First-principles data

| crystal | space group | system | method | result |
|---|---|---|---|---|
| La₂AgAu | Pmc2₁ | - | DFT-r2SCAN | real part ε1 of the complex permittivity for 633 nm light -8.1; ε2 at 633 nm 13 |
| ordered Hg₀.₅Zn₀.₅S₀.₇₅Se₀.₂₅ | Cm | iodine replacing selenium (I_Se), 1/4 substitution | PET-OMat-S (machine-learned potential) | substitution energy E_sub 0.4 eV |
| Ca₂Pb₂Mg₂WTeO₁₂ | P1 | - | r²SCAN+rVV10 | V/N 12 A^3/atom |
| ordered BeGeAs₀.₅P₁.₅ | C2 | (100) face, top layer a half layer of P, then BeGe, from the bulk band edges | DFT-r2SCAN | surface ionisation energy 5.6 eV |
| KInO₂ | P3̄m1 | - | DFT-PBEsol | static dielectric constant κ 11 |
| PuPS₄ | P1̄ | - | r²SCAN+rVV10 | formation energy -1.1 eV/atom |
| polonium dioxide (111) covered by antimony telluride (0001) | - | - | r²SCAN+rVV10 | work of interfacial separation 0.385 J/m²; shortest interfacial contact distance 3.09 Å; interface dipole (ID) -0.564 eV |
| SrAuAg | P1̄ | - | AM05 | V/N 24 A^3/atom |